Calculated properties

Ag8In2Sb (space group C2/m) by r2SCAN => unit-cell volume (22 atoms) 438.6 Å³
GaBP$_2$ (space group P-4m2) by optB88-vdW => unit-cell volume 64.25 Å³, number of formula units Z 1
V3Fe3Sn4 (space group P1) by r2SCAN => unit-cell volume 174.6 Å³, number of atoms in the cell 10
C$_7$H$_5$BrTe$_2$ (space group P2$_1$) by rVV10 => unit-cell volume (30 atoms) 442.0 Å³
GeSnSTe (space group P4/mmm) by rev-vdW-DF2 => unit-cell volume 103.7 Å³, number of formula units Z 1
Ag$_3$Al (space group Fm-3m) by MACE-MPA-0 (machine-learned potential) => unit-cell volume 273.8 Å³, number of formula units Z 4
Cs$_2$TaOBrCl$_4$ (space group I4mm) by OFR2 => unit-cell volume 534.7 Å³, number of atoms in the cell 18, volume per atom 29.70 Å³
SbGa3N3As (space group P3m1) by r2SCAN => unit-cell volume (8 atoms) 130.5 Å³, volume per atom 16.31 Å³
Ta$_2$TiAlN$_2$ (space group P4/nmm) by r2SCAN => unit-cell volume (Z = 2) 148.4 Å³
AgAl (space group P2/m) by r2SCAN => unit-cell volume (6 atoms) 98.45 Å³
Cs2AgBiCl6 (space group I4/m) by PET-OMAD-S (machine-learned potential) => unit-cell volume (20 atoms) 607.5 Å³
rock salt scandium nitride (space group Fm-3m) by PBEsol => unit-cell volume 89.47 Å³, number of formula units Z 4, volume per atom 11.18 Å³